Computed values

compound & space group & method & result \\
\hline
InGaSe$_{2}$ & P3m1 & rev-vdW-DF2 & unit cell volume 218.3 Å³; number of atoms in the cell 8 \\
Ni$_{2}$F$_{7}$ & Imma & r2SCAN+U & unit cell volume 436.0 Å³; number of formula units Z 4; volume per atom 12.11 Å³ \\